* GdNi4P2 [P42/mnm]: r²SCAN E_above_hull 17 meV atom⁻¹, crystal binding energy relative to isolated atoms 5.03 eV/atom, total DOS at the Fermi energy 0.73 per eV per atom, bare electronic specific heat coefficient γ 12.11 mJ/(mol K²), density 8.37 g/cm^3
* Rh2CrAl [No. 123]: r²SCAN E_above_hull 6 meV atom⁻¹, crystal binding energy relative to isolated atoms 5.15 eV/atom, total DOS at the Fermi energy 0.51 per eV per atom, bare electronic specific heat coefficient γ 4.84 mJ/(mol K²), density 8.72 g/cm^3
* ZrRhCu2 [I4/mmm]: r²SCAN E_above_hull 2 meV atom⁻¹, crystal binding energy relative to isolated atoms 5.17 eV/atom, total DOS at the Fermi energy 0.33 per eV per atom, bare electronic specific heat coefficient γ 3.12 mJ/(mol K²), density 9.23 g/cm^3
* Mo4Al [No. 87]: r²SCAN E_above_hull 83 meV atom⁻¹, crystal binding energy relative to isolated atoms 5.34 eV/atom, total DOS at the Fermi energy 0.54 per eV per atom, bare electronic specific heat coefficient γ 6.35 mJ/(mol K²), density 8.85 g/cm^3
* VPd6Cu5 [No. 65]: r²SCAN E_above_hull 0.0 meV atom⁻¹, crystal binding energy relative to isolated atoms 4.23 eV/atom, total DOS at the Fermi energy 0.46 per eV per atom, bare electronic specific heat coefficient γ 13.1 mJ/(mol K²), density 10.38 g/cm^3
* Pu2Ir3Al [No. 166]: r²SCAN E_above_hull 0.0 meV atom⁻¹, crystal binding energy relative to isolated atoms 6.10 eV/atom, total DOS at the Fermi energy 0.92 per eV per atom, bare electronic specific heat coefficient γ 13.08 mJ/(mol K²), density 16.97 g/cm^3, formation energy with SOC -0.888 eV/atom
* Mg3NiRh2Sn3 [No. 189]: r²SCAN E_above_hull 46 meV atom⁻¹, crystal binding energy relative to isolated atoms 3.77 eV/atom, total DOS at the Fermi energy 0.37 per eV per atom, bare electronic specific heat coefficient γ 7.83 mJ/(mol K²), density 7.29 g/cm^3, formation energy with SOC -0.388 eV/atom
* LaInGa [No. 156]: r²SCAN E_above_hull 39 meV atom⁻¹, crystal binding energy relative to isolated atoms 3.76 eV/atom, total DOS at the Fermi energy 0.49 per eV per atom, bare electronic specific heat coefficient γ 3.45 mJ/(mol K²), density 6.64 g/cm^3
* SrAgAuIn [No. 160]: r²SCAN E_above_hull 79 meV atom⁻¹, crystal binding energy relative to isolated atoms 3.10 eV/atom, total DOS at the Fermi energy 0.44 per eV per atom, bare electronic specific heat coefficient γ 4.16 mJ/(mol K²), density 8.17 g/cm^3, formation energy with SOC -0.484 eV/atom
* Sr2InSi2 [P4/mbm]: r²SCAN E_above_hull 95 meV atom⁻¹, crystal binding energy relative to isolated atoms 3.50 eV/atom, total DOS at the Fermi energy 0.36 per eV per atom, bare electronic specific heat coefficient γ 4.20 mJ/(mol K²), density 4.33 g/cm^3
* TiVWMo3 [No. 11]: r²SCAN E_above_hull 32 meV atom⁻¹, crystal binding energy relative to isolated atoms 5.81 eV/atom, total DOS at the Fermi energy 0.66 per eV per atom, bare electronic specific heat coefficient γ 9.42 mJ/(mol K²), density 10.34 g/cm^3, formation energy with SOC -0.101 eV/atom
* Ti4Sn2N [Pbam]: r²SCAN E_above_hull 69 meV atom⁻¹, crystal binding energy relative to isolated atoms 5.10 eV/atom, total DOS at the Fermi energy 0.84 per eV per atom, bare electronic specific heat coefficient γ 13.79 mJ/(mol K²), density 6.30 g/cm^3, formation energy with SOC -0.805 eV/atom
* CaY3Ga2 [Pmc21]: r²SCAN E_above_hull 64 meV atom⁻¹, crystal binding energy relative to isolated atoms 3.83 eV/atom, total DOS at the Fermi energy 0.47 per eV per atom, bare electronic specific heat coefficient γ 6.66 mJ/(mol K²), density 4.74 g/cm^3
* Rh4ZnGa3 [No. 166]: r²SCAN E_above_hull 0.0 meV atom⁻¹, crystal binding energy relative to isolated atoms 4.70 eV/atom, total DOS at the Fermi energy 0.17 per eV per atom, bare electronic specific heat coefficient γ 3.20 mJ/(mol K²), density 10.62 g/cm^3
* NbNiIr2 [P4/mmm]: r²SCAN E_above_hull 51 meV atom⁻¹, crystal binding energy relative to isolated atoms 6.84 eV/atom, total DOS at the Fermi energy 0.37 per eV per atom, bare electronic specific heat coefficient γ 3.48 mJ/(mol K²), density 15.82 g/cm^3, formation energy with SOC -0.507 eV/atom
* ordered Sr0.75Ca0.25Zn2 [No. 160]: r²SCAN E_above_hull 78 meV atom⁻¹, crystal binding energy relative to isolated atoms 1.79 eV/atom, total DOS at the Fermi energy 0.60 per eV per atom, bare electronic specific heat coefficient γ 4.23 mJ/(mol K²), density 5.28 g/cm^3
* CaSc3Pd8 [No. 160]: r²SCAN E_above_hull 192 meV atom⁻¹, crystal binding energy relative to isolated atoms 4.59 eV/atom, total DOS at the Fermi energy 0.52 per eV per atom, bare electronic specific heat coefficient γ 14.6 mJ/(mol K²), density 8.08 g/cm^3
* Zn2GaAl6 [No. 12]: r²SCAN E_above_hull 105 meV atom⁻¹, crystal binding energy relative to isolated atoms 2.93 eV/atom, total DOS at the Fermi energy 0.36 per eV per atom, bare electronic specific heat coefficient γ 7.56 mJ/(mol K²), density 4.08 g/cm^3
* La3Rh4As4 [No. 71]: r²SCAN E_above_hull 12 meV atom⁻¹, crystal binding energy relative to isolated atoms 5.29 eV/atom, total DOS at the Fermi energy 0.36 per eV per atom, bare electronic specific heat coefficient γ 9.2 mJ/(mol K²), density 8.41 g/cm^3
* Ta2CoAs [No. 11]: r²SCAN E_above_hull 47 meV atom⁻¹, crystal binding energy relative to isolated atoms 6.25 eV/atom, total DOS at the Fermi energy 0.45 per eV per atom, bare electronic specific heat coefficient γ 4.24 mJ/(mol K²), density 13.53 g/cm^3, formation energy with SOC -0.376 eV/atom
* SbP4O12 [No. 15]: r²SCAN E_above_hull 78 meV atom⁻¹, crystal binding energy relative to isolated atoms 4.95 eV/atom, total DOS at the Fermi energy 0.15 per eV per atom, bare electronic specific heat coefficient γ 5.9 mJ/(mol K²), density 3.20 g/cm^3, formation energy with SOC -2.000 eV/atom
* Rh3Zn2Ge2 [No. 166]: r²SCAN E_above_hull 83 meV atom⁻¹, crystal binding energy relative to isolated atoms 4.29 eV/atom, total DOS at the Fermi energy 0.47 per eV per atom, bare electronic specific heat coefficient γ 7.77 mJ/(mol K²), density 9.41 g/cm^3
* Ba6MgPd [No. 38]: r²SCAN E_above_hull 51 meV atom⁻¹, crystal binding energy relative to isolated atoms 2.40 eV/atom, total DOS at the Fermi energy 0.58 per eV per atom, bare electronic specific heat coefficient γ 11.04 mJ/(mol K²), density 3.78 g/cm^3
* Cu3SiS4 [No. 121]: r²SCAN E_above_hull 0.0 meV atom⁻¹, crystal binding energy relative to isolated atoms 4.06 eV/atom, total DOS at the Fermi energy 0.83 per eV per atom, bare electronic specific heat coefficient γ 15.60 mJ/(mol K²), density 4.14 g/cm^3
* SrCa2Rh6P6 [No. 71]: r²SCAN E_above_hull 72 meV atom⁻¹, crystal binding energy relative to isolated atoms 4.96 eV/atom, total DOS at the Fermi energy 0.56 per eV per atom, bare electronic specific heat coefficient γ 19.8 mJ/(mol K²), density 6.36 g/cm^3
* Ba8GaN2 [No. 12]: r²SCAN+rVV10 E_above_hull 86 meV atom⁻¹, crystal binding energy relative to isolated atoms 3.12 eV/atom, total DOS at the Fermi energy 0.37 per eV per atom, bare electronic specific heat coefficient γ 9.6 mJ/(mol K²), density 3.51 g/cm^3
* BaAg2InGa [Imm2]: r²SCAN E_above_hull 17 meV atom⁻¹, crystal binding energy relative to isolated atoms 2.96 eV/atom, total DOS at the Fermi energy 0.36 per eV per atom, bare electronic specific heat coefficient γ 4.25 mJ/(mol K²), density 7.10 g/cm^3
* Pd6GaTe [No. 123]: r²SCAN E_above_hull 65 meV atom⁻¹, crystal binding energy relative to isolated atoms 4.04 eV/atom, total DOS at the Fermi energy 0.48 per eV per atom, bare electronic specific heat coefficient γ 9.12 mJ/(mol K²), density 11.07 g/cm^3, formation energy with SOC -0.322 eV/atom
* La3IrGa3Ge2 [No. 189]: r²SCAN E_above_hull 43 meV atom⁻¹, crystal binding energy relative to isolated atoms 4.75 eV/atom, total DOS at the Fermi energy 0.30 per eV per atom, bare electronic specific heat coefficient γ 6.39 mJ/(mol K²), density 7.92 g/cm^3, formation energy with SOC -0.838 eV/atom
* SrCu2P2 [No. 129]: r²SCAN E_above_hull 36 meV atom⁻¹, crystal binding energy relative to isolated atoms 3.90 eV/atom, total DOS at the Fermi energy 0.34 per eV per atom, bare electronic specific heat coefficient γ 4.00 mJ/(mol K²), density 5.47 g/cm^3
* Ba4Y2Cu6NiO15 [No. 8]: r²SCAN+U E_above_hull 17 meV atom⁻¹, total DOS at the Fermi energy 0.16 per eV per atom, bare electronic specific heat coefficient γ 10.6 mJ/(mol K²), density 6.26 g/cm^3
* Fe2Ge [No. 189]: r²SCAN E_above_hull 107 meV atom⁻¹, crystal binding energy relative to isolated atoms 4.36 eV/atom, total DOS at the Fermi energy 0.40 per eV per atom, bare electronic specific heat coefficient γ 2.82 mJ/(mol K²), density 8.17 g/cm^3